{"compound": "Rb2Pd3Se4", "space_group": "Fddd", "system": "Pd vacancy, site 8a at 0.12 0.12 0.12", "method": "r2SCAN+rVV10 with HSE06 band edges", "zero-phonon line (ZPL) for electron capture at q = 0 [eV]": 0.84, "lattice relaxation energy for electron capture by the 0 charge state [eV]": 0.29, "average phonon energy for electron capture in charge state 0 [meV]": 9, "Huang–Rhys factor (lower bound) for electron capture in the 0 charge state": 31.4, "classical nonradiative multiphonon (NMP) barrier for electron capture in charge state 0 [eV]": 0.26, "free-to-bound emission peak (radiative electron capture, initial q = 0) [eV]": 0.55}
{"compound": "SiO₂", "space_group": "I-42d", "system": "F substituting for O", "method": "r2SCAN with HSE06 band edges", "remark": "further charges may be stable", "E_ZPL (hole capture, initial charge -1) [eV]": 5.20, "dFC (hole capture, initial charge state -1) [eV]": 3.05, "PL peak position for radiative hole capture by the -1 charge state [eV]": 2.15, "emission linewidth at room temperature for hole capture by the -1 charge state [eV]": 1.08}
{"compound": "C₁₆H₁₂K₂O₆", "space_group": "P2₁/c", "system": "N substituting for O, site 4e at 0.42 0.24 0.42", "method": "r2SCAN+rVV10 with HSE06 band edges", "E_ZPL (hole capture, initial charge -1) [eV]": 2.66, "dFC (hole capture, initial charge state -1) [eV]": 0.33, "mean phonon energy Eph for capture of a hole by the -1 charge state [meV]": 121, "PL peak position for radiative hole capture by the -1 charge state [eV]": 2.33, "emission linewidth at room temperature for hole capture by the -1 charge state [eV]": 0.48}
{"compound": "Ga₂CaS₄", "space_group": "Fddd", "system": "Ni substituting for Ga, site 32h at 0.12 0.26 0.75", "method": "r2SCAN with HSE06 band edges", "zero-phonon line (ZPL) for electron capture at q = 0 [eV]": 2.67, "lattice relaxation energy for electron capture by the 0 charge state [eV]": 0.47, "average phonon energy for electron capture in charge state 0 [meV]": 31, "Huang–Rhys factor (lower bound) for electron capture in the 0 charge state": 15.4, "classical nonradiative multiphonon (NMP) barrier for electron capture in charge state 0 [eV]": 2.53, "free-to-bound emission peak (radiative electron capture, initial q = 0) [eV]": 2.19}